Computed values

MACE-MPA-0 (machine-learned potential) predicts that SrGaScS4 (No. 125) has an energy of formation of -1.42 eV per atom.

DFT-r2SCAN predicts that SrPdTe (No. 109) has an energy of formation of -1.27 eV per atom.

DFT-r2SCAN gives Al5C3N (P63mc) an energy of formation of -0.52 eV per atom.

BEEF-vdW predicts that Sc2CO (No. 166) has an energy of formation of -1.87 eV per atom.

DFT-r2SCAN predicts that CuAu3Al2 (C2/m) has an energy of formation of -0.27 eV per atom.

DFT-r2SCAN predicts that Ti6In2P (No. 189) has an energy of formation of -0.53 eV per atom.

r²SCAN+rVV10 predicts that BaZr4Te8 (No. 166) has an energy of formation of -1.19 eV per atom.

DFT (LDA) gives MoPtS2Te2 (No. 156) (remark: doubtful: it includes the strain energy of another functional's geometry) an energy of formation of -0.26 eV per atom.